DFT results

- hexagonal AgPbPr in P6_3mc, No. 186: r²SCAN principal component of the electric field gradient at the silver site 2.77 ×10²¹ V/m², Ag quadrupolar asymmetry parameter ηQ 0.00, principal component of the electric field gradient at the lead site 13.0 ×10²¹ V/m², Pb quadrupolar asymmetry parameter ηQ 0.00
- trigonal Cu4ErGe4Y3 in P3m1, No. 156, spin polarisation off: r2SCAN+rVV10 volume 19 Å^3/atom
- film of tetragonal CuGaTe2(110) on cubic GeTe(110): r2SCAN+rVV10 interfacial work of separation 0.690 J/m2, shortest interatomic distance across the interface 2.63 angstrom, potential step due to the interface dipole 0.0330 eV
- Ca4RhPt in C2/c: r²SCAN stiffness coefficient c11 78.7 GPa, stiffness coefficient c12 19.6 GPa, stiffness coefficient c13 23.9 GPa, stiffness coefficient c22 74.9 GPa, stiffness coefficient c23 26.1 GPa, stiffness coefficient c33 81.1 GPa